{"formula": "Al4Ge2RuY2", "sg": "I4/mmm", "xc": "r2SCAN", "root mean square electron velocity on the Fermi surface [×10⁶ m/s]": 0.48, "logarithmic average phonon frequency ω_log [meV]": 20, "λ-weighted rms phonon frequency √⟨ω²⟩ [meV]": 24, "electron-phonon coupling constant λ times mean square phonon energy [meV²]": 230, "phonon energy at 50% of the integrated e-ph coupling strength λ [meV]": 21, "maximum phonon energy [meV]": 52}
{"formula": "Ni2Sc2Sn", "sg": "P4/mbm", "xc": "PBEsol + SOC", "root mean square electron velocity on the Fermi surface [×10⁶ m/s]": 0.40, "logarithmic average phonon frequency ω_log [meV]": 16, "λ-weighted rms phonon frequency √⟨ω²⟩ [meV]": 19, "electron-phonon coupling constant λ times mean square phonon energy [meV²]": 150, "phonon energy at 50% of the integrated e-ph coupling strength λ [meV]": 17, "maximum phonon energy [meV]": 32}
{"formula": "Mo2RhPt", "sg": "Pmm2", "xc": "r2SCAN", "root mean square electron velocity on the Fermi surface [×10⁶ m/s]": 0.62, "logarithmic average phonon frequency ω_log [meV]": 21, "λ-weighted rms phonon frequency √⟨ω²⟩ [meV]": 22, "electron-phonon coupling constant λ times mean square phonon energy [meV²]": 180, "phonon energy at 50% of the integrated e-ph coupling strength λ [meV]": 22, "maximum phonon energy [meV]": 33}